hexagonal Zr$_5$ZnPb$_3$ [P6$_3$/mcm] / PBEsol / unit cell volume (18 atoms) 383.3 Å³
rock-salt SnS / r²SCAN / unit cell volume 195.5 Å³ / number of formula units Z 4 / volume per atom 24.44 Å³
monoclinic PO$_2$ [P2$_1$/c] / r2SCAN+D3(BJ) / unit cell volume 147.8 Å³ / number of atoms in the cell 12 / volume per atom 12.32 Å³
monoclinic C$_{12}$H$_{14}$BrNO$_2$ [P2$_1$] / r2SCAN+rVV10 / unit cell volume 562.2 Å³ / number of formula units Z 2
orthorhombic Cs$_2$Pt$_2$Ge [Immm] / PBE / unit cell volume 479.3 Å³ / number of formula units Z 2 / volume per atom 47.93 Å³
orthorhombic ZrO$_2$ [Pbca] / PBEsol / unit cell volume (24 atoms) 316.6 Å³
orthorhombic SrCuO$_2$ [Cmcm] / PET-OMAD-S (machine-learned potential) / unit cell volume (16 atoms) 224.5 Å³
tetragonal Ba$_2$Au [P4/nmm] / r²SCAN / unit cell volume (6 atoms) 290.8 Å³
trigonal YAl$_3$In$_2$N$_6$ [P3m1] / PET-MAD-S 1.6 (machine-learned potential) / unit cell volume 128.7 Å³ / number of atoms in the cell 12
rhombohedral CdZn$_4$Se$_5$ [R3m] / PET-MAD-S 1.6+D3(BJ) (machine-learned potential) / unit cell volume (hexagonal axes) 703.6 Å³ / number of formula units Z 3 / volume per atom 23.45 Å³
RbSn2AsBr2 [P-6m2] / PBEsol / unit cell volume 186.7 Å³ / number of atoms in the cell 6 / volume per atom 31.12 Å³
Hf3ZrSi4S4 [I4mm] / PBE / unit cell volume 404.9 Å³ / number of formula units Z 2